Calculated properties

## O12 Pb3 Sc4 (P$\bar{1}$)
r2SCAN results
theoretical lowest direct bandgap: 1.92 eV

## Ca5 Cr3 O13 (P1)
r2SCAN+U results
C$_{11}$: 140 GPa
C$_{12}$: 64.2 GPa
C$_{13}$: 66.3 GPa
C$_{22}$: 104 GPa
C$_{23}$: 36.7 GPa
C$_{33}$: 98.4 GPa

## Ga1 Ir1 Mn1 Ni1 (I$\bar{4}$m2)
r2SCAN results
real part of the relative permittivity at 633 nm: 2.7
optical dielectric constant (imaginary part, 633 nm): 37

## K2 Nb1 O6 Ta1 (Imm2)
HISS results
theoretical energy gap: 4.15 eV
measured: KTa0.5Nb0.5O3 (alloy): band gap = 3.6 eV